Calculated properties

trigonal Ag2Al7 in P-31m, #162 / optB88-vdW (remark: doubtful) / density of states within about 0.2 eV of the Fermi level: 0.305 states/eV per atom
orthorhombic O3TiTl2 in Pnma, #62 / DFT-HSE06 / magnetic moment: 0.00 μB/atom